With GGA-PBEsol, we obtain for Zn4SeS3 in Cm a volume of the conventional unit cell (16 atoms) of 320.3 Å³. Calculations on ZnSbAs in P3m1 with r2SCAN meta-GGA yield a volume of the conventional unit cell (3 atoms) of 64.73 Å³. Calculations on Ba2Cu3S5 in Cmmm with GGA-PBEsol yield a volume of the conventional unit cell of 460.5 Å³, a number of atoms in the cell of 20 and a volume per atom of 23.02 Å³. Calculations on AlBP2 in P-4m2 with GGA-PBEsol yield a volume of the conventional unit cell (4 atoms) of 62.72 Å³. Calculations on PbGeO2Te in I4mm with GGA-PBE (remark: doubtful: it relaxed to a cell whose proportions differ from the given one's by over 8%) yield a volume of the conventional unit cell (10 atoms) of 208.4 Å³. Calculations on In5N2As2Sb in Cm with GGA-PBEsol yield a volume of the conventional unit cell (20 atoms) of 461.5 Å³. Calculations on ZnGeO3 ilmenite with MACE-MPA-0 (machine-learned potential) yield a volume of the conventional unit cell (hexagonal axes, 30 atoms) of 310.0 Å³. With PET-OMat-S (machine-learned potential), we obtain for Ba2TiSnO6 in P4/mmm a volume of the conventional unit cell of 139.1 Å³ and a number of formula units Z of 1.